At the DFT-r2SCAN level, Li<sub>2</sub>VO<sub>2</sub> (space group P-3m1) shows a bulk elastic modulus of 123 GPa.
According to DFT-PBEsol, aluminum (at 5 GPa) has a N(E) within ~0.2 eV of E<sub>F</sub> of 0.367 states/eV per atom, a mean Fermi velocity ⟨v<sub>F</sub>⟩ of 14.80 10⁵ m/s, a Hill shear modulus of 44.90 GPa, a VRH-averaged elastic modulus E of 117.8 GPa, a C<sub>11</sub> of 154.1 GPa and a C<sub>12</sub> of 79.54 GPa. Experimentally, Al (Fm-3m) at ambient pressure has a shear modulus of 25 GPa and a Young's modulus of 70 GPa (bulk). Experimentally, Al (fcc, Fm-3m) at ambient pressure has a C11 of 108 GPa and a C12 of 62 GPa (single crystal, 298 K).